According to PET-MAD-S 1.6 (machine-learned potential), Ga$_{5}$N$_{2}$PAs$_{2}$ (space group Imm2, #44) (remark: without LO-TO splitting) has a top zone-centre optical mode of 560 cm⁻¹.